Simulation summary

| Formula | Symmetry | Case | Method | Remark | Result |
|---|---|---|---|---|---|
| GeNb2O6 | C2/c, monoclinic | - | hybrid DFT (HSE06) | - | calculated smallest direct gap 2.82 eV; calculated band gap with SOC 2.75 eV |
| RbIBr6 | P-1, triclinic | - | MGGAC | doubtful | average electron effective mass 1.09 m₀ |
| K3CdZn2F9 | P-3m1 | - | DFT (r2SCAN) | - | formation energy per atom -2.78 eV atom⁻¹ |
| ordered KTa0.5Nb0.5O3 | Cm, monoclinic | ε_[001] = +2%, uniaxial | DFT-PBEsol | - | calculated lowest direct band-gap energy E_dir 2.623 eV |